First-principles data

When tetragonal Tl2PdCl4 [P4/mmm] is calculated with HSE06 hybrid DFT, the electronic permittivity is 3.66, the refractive index is 1.91, the birefringence is 0.080, the reflectance below the gap is 0.098 and the electronic polarisability is 23.3 Å³ per formula unit.